r2SCAN gives Sr2Au6Sn3 (P-62m) an orbital-resolved DOS at EF for Sr 4d (eV⁻¹ per Sr atom) of 0.40, an orbital-resolved DOS at EF for Au 5d (eV⁻¹ per Au atom) of 0.098, an orbital-resolved DOS at EF for Sn 5s (eV⁻¹ per Sn atom) of 0.050 and an orbital-resolved DOS at EF for Sn 5p (eV⁻¹ per Sn atom) of 0.58. r2SCAN gives Ba2Mg6Al3 (P-62m) an orbital-resolved DOS at EF for Ba 5d (eV⁻¹ per Ba atom) of 0.86 and an orbital-resolved DOS at EF for Al 3p (eV⁻¹ per Al atom) of 1.24. r2SCAN predicts that Y2MgPd3Ge4 (P-4m2) has an orbital-resolved DOS at EF for Y 4d (eV⁻¹ per Y atom) of 0.40, an orbital-resolved DOS at EF for Pd 4d (eV⁻¹ per Pd atom) of 0.20, an orbital-resolved DOS at EF for Ge 4s (eV⁻¹ per Ge atom) of 0.032 and an orbital-resolved DOS at EF for Ge 4p (eV⁻¹ per Ge atom) of 0.36. r2SCAN+rVV10 predicts that molybdenum(IV) telluride (P2₁/m) has an orbital-resolved DOS at EF for Mo 4d (eV⁻¹ per Mo atom) of 0.21, an orbital-resolved DOS at EF for Te 5s (eV⁻¹ per Te atom) of 0.003 and an orbital-resolved DOS at EF for Te 5p (eV⁻¹ per Te atom) of 0.20. r2SCAN gives Ag1 O6 Pd1 Pt2 (Cmmm) an orbital-resolved DOS at EF for Ag 4d (eV⁻¹ per Ag atom) of 0.54, an orbital-resolved DOS at EF for Pd 4d (eV⁻¹ per Pd atom) of 0.49, an orbital-resolved DOS at EF for Pt 5d (eV⁻¹ per Pt atom) of 0.17 and an orbital-resolved DOS at EF for O 2p (eV⁻¹ per O atom) of 0.16. r2SCAN gives TaNbVRu (P4mm) an orbital-resolved DOS at EF for Ta 5d (eV⁻¹ per Ta atom) of 0.25, an orbital-resolved DOS at EF for Nb 4d (eV⁻¹ per Nb atom) of 0.32, an orbital-resolved DOS at EF for V 3d (eV⁻¹ per V atom) of 0.78 and an orbital-resolved DOS at EF for Ru 4d (eV⁻¹ per Ru atom) of 0.33. r2SCAN+rVV10 predicts that Co5 La12 Rh1 (C2/m) has an orbital-resolved DOS at EF for La 5d (eV⁻¹ per La atom) of 1.04, an orbital-resolved DOS at EF for La 4f (eV⁻¹ per La atom) of 0.088, an orbital-resolved DOS at EF for Co 3d (eV⁻¹ per Co atom) of 0.25 and an orbital-resolved DOS at EF for Rh 4d (eV⁻¹ per Rh atom) of 0.16. r2SCAN predicts that Au4 Pd5 V1 (P4/mmm) has an orbital-resolved DOS at EF for V 3d (eV⁻¹ per V atom) of 1.68, an orbital-resolved DOS at EF for Pd 4d (eV⁻¹ per Pd atom) of 0.56 and an orbital-resolved DOS at EF for Au 5d (eV⁻¹ per Au atom) of 0.13. r2SCAN+rVV10 gives Tl3InSn3S8 (R-3m) an orbital-resolved DOS at EF for S 3p (eV⁻¹ per S atom) of 0.42. r2SCAN predicts that Ge1 Pt1 Se1 (P2₁/c) has an orbital-resolved DOS at EF for Pt 5d (eV⁻¹ per Pt atom) of 0.004, an orbital-resolved DOS at EF for Ge 4s (eV⁻¹ per Ge atom) of 0.002, an orbital-resolved DOS at EF for Ge 4p (eV⁻¹ per Ge atom) of 0.002 and an orbital-resolved DOS at EF for Se 4p (eV⁻¹ per Se atom) of 0.004. r2SCAN predicts that La3Ni2Ga3 (P-62m) has an orbital-resolved DOS at EF for La 5d (eV⁻¹ per La atom) of 0.76, an orbital-resolved DOS at EF for La 4f (eV⁻¹ per La atom) of 0.12, an orbital-resolved DOS at EF for Ni 3d (eV⁻¹ per Ni atom) of 0.44, an orbital-resolved DOS at EF for Ga 4s (eV⁻¹ per Ga atom) of 0.039 and an orbital-resolved DOS at EF for Ga 4p (eV⁻¹ per Ga atom) of 0.68. r2SCAN predicts that Ag5 Al2 Y1 (Immm) has an orbital-resolved DOS at EF for Y 4d (eV⁻¹ per Y atom) of 0.93, an orbital-resolved DOS at EF for Ag 4d (eV⁻¹ per Ag atom) of 0.064 and an orbital-resolved DOS at EF for Al 3p (eV⁻¹ per Al atom) of 0.52. r2SCAN predicts that CaCo4Sn4Ge2 (I-42m) has an orbital-resolved DOS at EF for Ca 3d (eV⁻¹ per Ca atom) of 0.14, an orbital-resolved DOS at EF for Co 3d (eV⁻¹ per Co atom) of 0.77, an orbital-resolved DOS at EF for Sn 5s (eV⁻¹ per Sn atom) of 0.026, an orbital-resolved DOS at EF for Sn 5p (eV⁻¹ per Sn atom) of 0.18, an orbital-resolved DOS at EF for Ge 4s (eV⁻¹ per Ge atom) of 0.031 and an orbital-resolved DOS at EF for Ge 4p (eV⁻¹ per Ge atom) of 0.22. r2SCAN gives Hf1 Sc1 Zn4 (F4̄3m) an orbital-resolved DOS at EF for Sc 3d (eV⁻¹ per Sc atom) of 0.98, an orbital-resolved DOS at EF for Hf 5d (eV⁻¹ per Hf atom) of 1.25 and an orbital-resolved DOS at EF for Zn 3d (eV⁻¹ per Zn atom) of 0.013. r2SCAN gives Ca3 Pd2 (R3̄) an orbital-resolved DOS at EF for Ca 3d (eV⁻¹ per Ca atom) of 0.30 and an orbital-resolved DOS at EF for Pd 4d (eV⁻¹ per Pd atom) of 0.074. r2SCAN gives Ba8Pd2PtIn (P2/m) an orbital-resolved DOS at EF for Ba 5d (eV⁻¹ per Ba atom) of 0.50, an orbital-resolved DOS at EF for Pd 4d (eV⁻¹ per Pd atom) of 0.030, an orbital-resolved DOS at EF for Pt 5d (eV⁻¹ per Pt atom) of 0.035, an orbital-resolved DOS at EF for In 5s (eV⁻¹ per In atom) of 0.034 and an orbital-resolved DOS at EF for In 5p (eV⁻¹ per In atom) of 1.07. r2SCAN gives Ba1 Ga12 Pt6 (R3̄m) an orbital-resolved DOS at EF for Ba 5d (eV⁻¹ per Ba atom) of 0.17, an orbital-resolved DOS at EF for Pt 5d (eV⁻¹ per Pt atom) of 0.15, an orbital-resolved DOS at EF for Ga 4s (eV⁻¹ per Ga atom) of 0.062 and an orbital-resolved DOS at EF for Ga 4p (eV⁻¹ per Ga atom) of 0.17. r2SCAN predicts that Y2Sc3Pd4Si6 (Immm) has an orbital-resolved DOS at EF for Y 4d (eV⁻¹ per Y atom) of 0.35, an orbital-resolved DOS at EF for Sc 3d (eV⁻¹ per Sc atom) of 0.58, an orbital-resolved DOS at EF for Pd 4d (eV⁻¹ per Pd atom) of 0.12 and an orbital-resolved DOS at EF for Si 3p (eV⁻¹ per Si atom) of 0.16. r2SCAN gives Au1 Co2 Y5 (I4/mcm) an orbital-resolved DOS at EF for Y 4d (eV⁻¹ per Y atom) of 0.89, an orbital-resolved DOS at EF for Co 3d (eV⁻¹ per Co atom) of 0.45 and an orbital-resolved DOS at EF for Au 5d (eV⁻¹ per Au atom) of 0.051. r2SCAN gives Au1 Ra2 (Pnnm) an orbital-resolved DOS at EF for Ra 6d (eV⁻¹ per Ra atom) of 0.78 and an orbital-resolved DOS at EF for Au 5d (eV⁻¹ per Au atom) of 0.023. r2SCAN+rVV10 predicts that Fe1 N2 Se2 (C2/m) has an orbital-resolved DOS at EF for Fe 3d (eV⁻¹ per Fe atom) of 0.34, an orbital-resolved DOS at EF for N 2p (eV⁻¹ per N atom) of 0.00 and an orbital-resolved DOS at EF for Se 4p (eV⁻¹ per Se atom) of 0.20. r2SCAN gives YCo4B4 (P42/n) an orbital-resolved DOS at EF for Y 4d (eV⁻¹ per Y atom) of 0.22, an orbital-resolved DOS at EF for Co 3d (eV⁻¹ per Co atom) of 0.48 and an orbital-resolved DOS at EF for B 2p (eV⁻¹ per B atom) of 0.082. r2SCAN predicts that B2 Pd1 Pt6 Sr3 (R3̄m) has an orbital-resolved DOS at EF for Sr 4d (eV⁻¹ per Sr atom) of 0.16, an orbital-resolved DOS at EF for Pd 4d (eV⁻¹ per Pd atom) of 0.11, an orbital-resolved DOS at EF for Pt 5d (eV⁻¹ per Pt atom) of 0.094 and an orbital-resolved DOS at EF for B 2p (eV⁻¹ per B atom) of 0.17. r2SCAN gives Rh1 Sr2 Zn1 (Amm2) an orbital-resolved DOS at EF for Sr 4d (eV⁻¹ per Sr atom) of 0.38, an orbital-resolved DOS at EF for Rh 4d (eV⁻¹ per Rh atom) of 0.40 and an orbital-resolved DOS at EF for Zn 3d (eV⁻¹ per Zn atom) of 0.008. r2SCAN gives In1 Pd2 Ti1 Zn2 (P3̄m1) an orbital-resolved DOS at EF for Ti 3d (eV⁻¹ per Ti atom) of 2.37, an orbital-resolved DOS at EF for Pd 4d (eV⁻¹ per Pd atom) of 0.33, an orbital-resolved DOS at EF for Zn 3d (eV⁻¹ per Zn atom) of 0.013, an orbital-resolved DOS at EF for In 5s (eV⁻¹ per In atom) of 0.038 and an orbital-resolved DOS at EF for In 5p (eV⁻¹ per In atom) of 0.42. r2SCAN gives BaCa2Au (Immm) an orbital-resolved DOS at EF for Ba 5d (eV⁻¹ per Ba atom) of 1.06, an orbital-resolved DOS at EF for Ca 3d (eV⁻¹ per Ca atom) of 0.61 and an orbital-resolved DOS at EF for Au 5d (eV⁻¹ per Au atom) of 0.047. r2SCAN gives Co1 In2 (P4/mmm) an orbital-resolved DOS at EF for Co 3d (eV⁻¹ per Co atom) of 1.67, an orbital-resolved DOS at EF for In 5s (eV⁻¹ per In atom) of 0.029 and an orbital-resolved DOS at EF for In 5p (eV⁻¹ per In atom) of 0.34. r2SCAN predicts that Ge2 La1 Y1 (Pmc2₁) has an orbital-resolved DOS at EF for La 5d (eV⁻¹ per La atom) of 0.73, an orbital-resolved DOS at EF for La 4f (eV⁻¹ per La atom) of 0.074, an orbital-resolved DOS at EF for Y 4d (eV⁻¹ per Y atom) of 0.77, an orbital-resolved DOS at EF for Ge 4s (eV⁻¹ per Ge atom) of 0.024 and an orbital-resolved DOS at EF for Ge 4p (eV⁻¹ per Ge atom) of 0.20. r2SCAN gives Ir4 Y5 Zn1 (P4/mmm) an orbital-resolved DOS at EF for Y 4d (eV⁻¹ per Y atom) of 0.26, an orbital-resolved DOS at EF for Ir 5d (eV⁻¹ per Ir atom) of 0.30 and an orbital-resolved DOS at EF for Zn 3d (eV⁻¹ per Zn atom) of 0.008. r2SCAN predicts that Cu1 Ir1 Sr1 (Imma) has an orbital-resolved DOS at EF for Sr 4d (eV⁻¹ per Sr atom) of 0.35, an orbital-resolved DOS at EF for Ir 5d (eV⁻¹ per Ir atom) of 0.79 and an orbital-resolved DOS at EF for Cu 3d (eV⁻¹ per Cu atom) of 0.12. r2SCAN predicts that Zr5Mo (P4/mmm) has an orbital-resolved DOS at EF for Zr 4d (eV⁻¹ per Zr atom) of 1.25 and an orbital-resolved DOS at EF for Mo 4d (eV⁻¹ per Mo atom) of 1.51. r2SCAN gives Ti5NbFe4 (P4/mmm) an orbital-resolved DOS at EF for Ti 3d (eV⁻¹ per Ti atom) of 0.35, an orbital-resolved DOS at EF for Nb 4d (eV⁻¹ per Nb atom) of 0.54 and an orbital-resolved DOS at EF for Fe 3d (eV⁻¹ per Fe atom) of 0.17.